{"compound": "InAuBa₂O₄", "space_group": "P4/mmm, #123", "method": "r2SCAN", "highest longitudinal-optic (LO) polar mode frequency [cm-1]": 692}
{"compound": "scheelite-type VYO₄", "method": "r2SCAN", "phonon contribution to the Helmholtz free energy (T = 50 K) [meV/atom]": 73, "phonon contribution to the Helmholtz free energy (T = 100 K) [meV/atom]": 71, "phonon contribution to the Helmholtz free energy (T = 200 K) [meV/atom]": 63, "phonon contribution to the Helmholtz free energy (T = 298 K) [meV/atom]": 48, "phonon contribution to the Helmholtz free energy (T = 600 K) [meV/atom]": -33, "phonon contribution to the Helmholtz free energy (T = 1000 K) [meV/atom]": -195}
{"compound": "TaCu₃Se₃S", "space_group": "R3m, #160", "system": "n-type carriers", "method": "HSE06 + spin-orbit coupling", "S (600 K, doping 1e+18 cm⁻³) [μV/K]": -706, "S (600 K, doping 1e+19 cm⁻³) [μV/K]": -508, "S (600 K, doping 1e+20 cm⁻³) [μV/K]": -310, "S (600 K, doping 1e+21 cm⁻³) [μV/K]": -120}
{"compound": "AgRb₂Cl₃", "space_group": "Pnma, #62", "method": "r2SCAN+rVV10", "conduction-band effective mass along b [m_0]": 0.38, "conduction-band effective mass along a [m_0]": 0.49, "me*[001] [m_0]": 0.51}